{"compound": "Rb3(B12H12)Cl", "space_group": "R-3m", "method": "r2SCAN", "energy above the convex hull [meV/atom]": 0.0, "cohesive energy [eV atom⁻¹]": 4.33, "crystal density [g/cm³]": 2.17}